Simulation summary

| Formula | Space group | System | Functional | Remark | Result |
|---|---|---|---|---|---|
| U2(C2O4)F6·2H2O | C2/c | - | r2SCAN+U | - | magnetization M 0.0 μB per atom |
| YSc₅Al₆ intermetallic | No. 71 | - | r2SCAN | - | real part of the dielectric constant at a wavelength of 633 nm -0.68; dielectric loss factor ε″ at 633 nm wavelength 31 |
| HoAgSe₂ (holmium silver selenide) | No. 109 | - | r2SCAN | - | average net Bader charge per Ag atom 0.39 e; average net Bader charge per Ho atom 1.92 e; average net Bader charge per Se atom -1.16 e |
| ScZrFeRh intermetallic | No. 99 | - | r2SCAN | - | compression modulus 137 GPa |
| Pd₆Al intermetallic | No. 166 | - | r2SCAN | - | Pd–Al nearest-neighbor distance 2.59 Å; first-neighbor distance r(Pd–Pd) 2.62 Å |
| MnGe (manganese germanide) | No. 191 | - | r2SCAN+DMFT at 600 K with a fixed double counting | - | magnetic-ion PDOS normalized to the total DOS at the poorer DMFT gap edge (0 when the gap is absent or determined by a wide band) 0.00 % |
| rock-salt BaS | Fm-3m | S vacancy | r2SCAN+rVV10 with HSE06 band edges | further charges may be stable | emission bandwidth at 300 K for hole capture by a center of charge +1 0.44 eV |
| ordered Ta₀.₅Nb₂.₅Rh | No. 115 | - | r2SCAN | - | C11 417 GPa; C12 121 GPa; C13 116 GPa; C33 420 GPa; C44 73.6 GPa; C66 74.6 GPa |
| Ti₃Cu₂Ga₄ intermetallic | No. 12 | - | r2SCAN | - | Drude plasma frequency 3.09 eV; rms electron group velocity at E_F 3.42 ×10⁵ m/s; figure of merit ρ_0λ 19.0 ×10⁻¹⁶ Ω m²; ω_p,min 2.24 eV; maximum Drude plasma frequency 4.25 eV; ρλ product along the best axis 11.5 ×10⁻¹⁶ Ω m² |
| In0.25Ga0.75Sb/InAs0.5625Sb0.4375 on In0.25Ga0.75Sb(110) | - | - | HSE06 + SOC | - | barrier height for electrons going from the first layer to the second layer -0.492 eV; barrier height for holes going from the first layer to the second layer 0.228 eV; computed bandgap of the first layer 0.319 eV; computed bandgap of the second layer 0.055 eV |
| Cs₂CdHfS₄ (cesium cadmium hafnium sulfide) | No. 70 | - | r2SCAN+rVV10 | - | a-axis electron effective mass 0.36 mₑ; electron effective mass along [010] 0.42 mₑ; electron effective mass along c 0.56 mₑ |
| CdO | R3m | - | HSE06 + SOC | - | intrinsic carrier concentration at 600 K 1.5e+15 per cm³; intrinsic carrier concentration at 900 K 9.1e+16 per cm³ |
| α-SnS | No. 62 | Sn 3d XPS peak, reference: white tin, in space group 141 | r2SCAN | - | binding energy with respect to the top of the valence band 485.58 eV; core-level shift 0.68 eV; initial-state CLS -0.19 eV; final-state part of the XPS binding energy shift 0.87 eV |
| HgCd3SeTe3 | P3m1 | - | PET-OMAD-S+D3(BJ) (machine-learned potential) | - | volume 32 Å3/atom |
| Al₂Ir₂Fe₂ZrHf | No. 115 | - | r2SCAN | - | Zr quadrupolar coupling constant C_Q (absolute value) 0.182 MHz; position of the highest-frequency peak in the zirconium NQR spectrum 0.055 MHz; principal EFG component V_zz at the Fe site -0.23 ×10²¹ V/m²; asymmetry parameter of the electric field gradient at Fe 0.97 |
| Cs₂NaMnF₆ (cesium sodium manganese fluoride) | No. 12 | - | r2SCAN+U | - | centroid of the Cs-projected phonon DOS 66 1/cm; centroid of the Na-projected phonon DOS 209 1/cm; centroid of the Mn-projected phonon DOS 302 1/cm; centroid of the F-projected phonon DOS 247 1/cm |
| Ca₃Au₄Ga₇ intermetallic | No. 71 | Hᵢ center | r2SCAN | - | single-atom hydrogen binding energy in the host -0.31 eV; volume occupied by a single inserted H atom 6.2 Å3; change in total magnetic moment of the cell on adding one H atom 0.00 μ_B |
| LiMnO₅P | No. 2 | - | r2SCAN+U | - | G-modulus 62.1 GPa; Young's modulus 159 GPa; ν 0.28; density ρ 3.61 g/cc; inverse volume compressibility 115 GPa; universal elastic anisotropy index 2.6 |
| CaZnMnN₂ (calcium zinc manganese nitride) | No. 156 | - | r2SCAN | - | G-modulus 75 GPa; Young's modulus 188 GPa |
| SnBi intermetallic | No. 69 | - | r2SCAN+rVV10 | - | DOS at E_F 0.46 per eV per atom |
| HfSb | P63/mmc | - | r2SCAN | - | R at λ = 450 nm 44 %; R at λ = 550 nm 41 %; R at λ = 633 nm 41 %; R at λ = 650 nm 41 % |
| Sc₄SiTe₃ | No. 13 | - | r2SCAN | - | DOS at E_F 0.46 per eV per atom |
| YPd₃(100) [Pm3̄m]/Pb₂ZrTiO₆(110) [I4mm] [perovskite (100)] interface | - | - | r2SCAN+rVV10 | - | minimum atom–atom distance between film and substrate 2.36 Å; interface dipole Δ 1.01 eV |
| SmSeO₃Cl | No. 62 | - | r2SCAN | - | ε_∞ 3.17; lattice contribution to the permittivity ε_latt 5.35; index of refraction (n) 1.78; double refraction 0.106; below-gap reflectance 0.079; electronic polarizability 11.8 Å³ per formula unit |